[DFT-r2SCAN] VAu5As [P4/mmm], on the lattice of VPd5As: magnetization M = 0.42 Bohr magnetons per atom
[DFT-r2SCAN] europium hydride chloride (EuHCl) [P4/nmm]: magnetization M = 2.33 Bohr magnetons per atom
[mBEEF] ZrRuCo4 [F-43m]: magnetization M = 1.23 Bohr magnetons per atom
[r²SCAN+U] Mn₁₁O₁₆Zn [C222]: magnetization M = 0.18 Bohr magnetons per atom
[optB86b-vdW] Ir₂RhTe₆ [C2/m]: magnetization M = 0.00 Bohr magnetons per atom
[DFT-r2SCAN] Ge₁₇Y₆ [P6₃/mcm]: magnetization M = 0.00 Bohr magnetons per atom
[r²SCAN+rVV10] CaMoSrTe₄ [P2/m]: magnetization M = 0.00 Bohr magnetons per atom
[r²SCAN+U] Cl₆Li₂MnSr [R3]: magnetization M = 0.50 Bohr magnetons per atom